Nb-V-Ru compound Nb₃VRu [C2/m]; r²SCAN; formation energy relative to the convex hull 66 meV per atom; cohesive energy (E_coh) 6.22 eV atom⁻¹; Fermi-level density of states 0.62 per eV per atom; bare electronic specific heat coefficient γ 7.35 mJ/(mol K²); mass density 8.87 g/cm³
Sr-Cu-Ga compound Sr₂Cu₃Ga₂ [C2/m]; r²SCAN; formation energy relative to the convex hull 94 meV per atom; cohesive energy (E_coh) 3.21 eV atom⁻¹; Fermi-level density of states 0.50 per eV per atom; bare electronic specific heat coefficient γ 8.19 mJ/(mol K²); mass density 5.71 g/cm³
Mg₃PtAl₃Ge₂ (magnesium platinum aluminum germanide) [P-62m]; r²SCAN; formation energy relative to the convex hull 6 meV per atom; cohesive energy (E_coh) 3.76 eV atom⁻¹; Fermi-level density of states 0.18 per eV per atom; bare electronic specific heat coefficient γ 3.87 mJ/(mol K²); mass density 5.21 g/cm³; E_form (SOC) -0.499 eV atom⁻¹
ordered Ta₃Ga₀.₅Al₀.₅ [R-3]; r²SCAN; formation energy relative to the convex hull 85 meV per atom; cohesive energy (E_coh) 6.92 eV atom⁻¹; Fermi-level density of states 1.02 per eV per atom; bare electronic specific heat coefficient γ 9.60 mJ/(mol K²); mass density 14.21 g/cm³; E_form (SOC) -0.151 eV atom⁻¹